Simulation summary

## GeSiC2 in P-6m2, -1% uniaxial strain along [11-20]
rev-vdW-DF2 results
remark: without LO-TO splitting
ω$_{max}$(Γ): 927 cm-1

## Au2CdTe2 in P21/m
PET-OMat-S (machine-learned potential) results
remark: without LO-TO splitting
ω$_{max}$(Γ): 130 cm-1